Compound	Symmetry	System	Functional	Remark	Result
cation-ordered rock-salt trilithium niobate	-	N replacing O (NO), 8c site (0.11, 0.11, 0.11)	r2SCAN with HSE06 band edges	further charges may be stable	FWHM at 300 K of the luminescence from electron capture by a centre of charge 0 0.70 eV
Ta$_4$GeSi$_7$	P3$_2$12, trigonal	start: r²SCAN	G₀W₀@r2SCAN	-	G0W0 electron lifetime at 2 eV 16.6 fs; electron λ$_{inel}$ (2 eV, G₀W₀) 4.9 nm; hot-hole lifetime at 2 eV (G0W0) 15.2 fs; inelastic scattering length of holes at 2 eV in the G0W0 approximation 4.4 nm; electron λ$_{inel}$ (5 eV, G₀W₀) 0.9 nm
strontium gallium tantalate	I4/m, tetragonal	Cr replacing Ta (CrTa)	r2SCAN with HSE06 band edges	-	FWHM at 300 K of the luminescence from electron capture by a centre of charge -1 0.68 eV
alpha-aluminium oxide	R$\bar{3}$c, rhombohedral	complex of La replacing Al and Zn replacing Al (LaAl–ZnAl)	PBE0	the host may rearrange around La_Al–Zn_Al(+2)	(2+/1+) thermodynamic transition level above the valence band edge 0.77 eV
Bi2S3	P21/m	on the lattice of Bi2Se3	PET-OMat-S (machine-learned potential)	-	wavenumber of the lowest-lying optical phonon at the Brillouin zone centre (negative if imaginary) 32.80 cm⁻¹
Ba$_2$AlSbO$_6$	Fm$\bar{3}$m, cubic	-	r2SCAN	-	phonon free energy F$_{ph}$(50 K) 61 meV per atom; phonon free energy F$_{ph}$(100 K) 59 meV per atom; phonon free energy F$_{ph}$(200 K) 51 meV per atom; phonon free energy F$_{ph}$(298 K) 34 meV per atom; phonon free energy F$_{ph}$(600 K) -55 meV per atom; phonon free energy F$_{ph}$(1000 K) -229 meV per atom
BaP$_3$	C2/m, monoclinic	-	r2SCAN with spin–orbit coupling	The undoped crystal's own electrons and holes change the coefficient by 10 μV/K or more up to 10¹⁸ per cm³ at 600 K and up to 10¹⁹ at 900 K, and the second set's often at heavier doping and lower temperature too. Those values, of which some even have their sign reversed, hang on the gap, and on giving electrons and holes the same relaxation time. r2SCAN usually makes a gap too narrow. HSE06 gives these bands a gap of 1.16 eV	S$_{undoped}$(600 K) -310 uV/K; S$_{undoped}$(900 K) -256 uV/K
Mg$_2$SiTe$_2$Se$_2$	Fmm2, orthorhombic	-	r2SCAN	-	mass density 3.787 g cm⁻³; average nearest-neighbor distance 2.439 Å; unit-cell edge length a 8.856 Å; lattice constant b 9.192 Å; c 10.55 Å; average distance from Se to the nearest atom 2.291 Å
MgCoZn12	C2/m	-	r2SCAN	-	maximum ρλ over the transport axes 16.6 ×10⁻¹⁶ Ω m²
LiBr$_3$	R$\bar{3}$m, rhombohedral	-	r2SCAN+rVV10	-	average Bader volume per Li atom 3.8 Å3; average Bader volume per Br atom 35.5 Å3
Sc2FePtC	P4/mmm	-	r2SCAN	-	ħω_p (intraband, unscreened) 4.12 eV; smallest eigenvalue of the unscreened plasma frequency tensor 3.59 eV; first (lowest) plasmon energy 9.20 eV; solar-weighted absorptance of an optically thick sample 46 %; daylight transmission at 10 nm thickness 30 %; bandwidth of hyperbolic dispersion 0.00 eV
Zn$_2$MoO$_4$(Se$_{0.5}$Te$_{0.5}$O$_3$)	P2$_1$, monoclinic	randomly substituted solid solution	r2SCAN	-	ΔE$_{mix}$ -0.7 meV per atom; interaction parameter Ω -0.030 eV per shared site; mass density 4.75 g cm⁻³; (V − V$_{Vegard}$)/V$_{Vegard}$ -0.1 %
AgWSbO$_6$	P$\bar{3}$1c, trigonal	-	r2SCAN	-	Pugh's ductility index (B/G) 3.20; longitudinal acoustic velocity 4.03 km s⁻¹; shear-wave speed c$_s$ 1.89 km s⁻¹; Debye velocity 2.13 km s⁻¹; Debye temperature 266 K; minimum lattice thermal conductivity κ$_{min}$ 0.77 W/m-K
BaSr$_3$Mg$_2$Si$_4$O$_{14}$	Cm, monoclinic	-	SevenNet-0 (machine-learned potential)	-	shear sound speed (polycrystalline) 3.300 km s⁻¹; Θ$_D$ (elastic) 448.1 K
Hg$_2$MnTe$_3$	Imm2, orthorhombic	-	Meep, on r2SCAN with the gap of HSE06	-	polarization extinction ratio (PER) of the wire grid at 248 nm 24.2 dB; WGP transmission T (λ = 248 nm) 47 %
Sr$_2$La$_2$CoFeO$_8$	Pm, monoclinic	-	r2SCAN+U	-	average volume per atom 13.4 A^3/atom